First-principles data

Compound	Space group	Case	Theory	Remark	Result
C13H12N2O4S2	P-1, no. 2	-	r²SCAN+rVV10	-	energy above the convex hull 317 meV per atom; cohesive energy (E_coh) 4.86 eV per atom; ρ_calc 1.54 g/cm3
La3AgSn	C2/m	-	r²SCAN	-	DOS at the Fermi level (SOC included) 0.83 per eV per atom
VAl	Cm, no. 8	-	HISS	-	DOS within ~0.2 eV of E_F 0.448 states/eV per atom
Ca3Er2PuN6	C2/m, no. 12	-	r²SCAN shifted to the HSE06 gap	4f levels left out	calculated absorption onset relative to the band gap 0.29 eV; direct optical absorption onset E_onset at 10 μm⁻¹ 2.70 eV; optical absorption coefficient for vertical transitions at a wavelength of 589 nm 4.6 per μm; photovoltaic efficiency limit of a 0.5 μm film from direct optical transitions 21.5 %
ScSnF7	Imma, no. 74	-	HSE06	-	calculated bandgap 7.62 eV
TlPuTe2	R-3m, no. 166	-	r²SCAN+rVV10	-	B/G 2.05; compressional wave velocity 2.59 km s⁻¹; shear sound velocity 1.41 km s⁻¹; mean sound velocity v_m 1.57 km s⁻¹; Debye temperature T_D 142 K; glass limit of κ_lat 0.28 W/(m K)
Ni2RuAl4	R3m, no. 160	-	LDA	doubtful: it includes the strain energy of another functional's geometry	formation enthalpy -0.21 eV per atom
PrCd3O5	Cmcm, no. 63	-	r²SCAN	-	average volume per atom 13.8 Å^3/atom
Y2MgCo2	P4/mbm, no. 127	-	r²SCAN	-	lightness in the CIE L*a*b* color space 80; redness (a*) 0.00; b* value -3; C*_ab 3
BaLa2CdO5	I4/mcm	-	r²SCAN	-	4d-projected electron count per Cd site in the occupied bands 9.9; occupied Cd 4d band center relative to the valence band maximum -7.14 eV; 2p-projected electron count per O site in the occupied bands 5.0; occupied O 2p band center relative to the valence band maximum -1.62 eV
a-Si36.36N18.18O45.45	-	oxygen self-interstitial, ⟨…⟩ over sites	HSE06	this method missed its lab check in oxides; a learned potential made the glass; HSE06 spreads holes too much in silica	vertical level position in the gap measured from E_V, charge change -1 to -2 4.87 eV; unrelaxed charge transition level, energy below E_CBM, -1 → -2 in the -1 geometry 0.56 eV
KPOF5	P-1, no. 2	-	r²SCAN+rVV10	-	average volume per atom 12.9 Å^3/atom
Hf3Zr3PtBi2	P-62m, no. 189	-	r²SCAN	-	D(E_F) 0.56 per eV per atom
rock-salt YSe	Fm-3m	-	r²SCAN	-	superconducting energy gap 1.0 meV; spread in the pairing gap Δ 68 %; London penetration length 43 nm; ξ 92 nm; γ (with electron-phonon mass enhancement) 4.6 mJ/(K² mol of formula units); sum of the spin-up and spin-down DOS at the Fermi energy 0.50 per eV per atom
HfZr2O	Pnna, no. 52	-	r²SCAN	-	(ρλ)_max (worst transport axis) 69.1 ×10⁻¹⁶ Ω m²
Cs4PdPtH4	Cmmm, no. 65	-	PET-OMat-S (machine-learned potential)	-	average volume per atom 28.0 Å^3/atom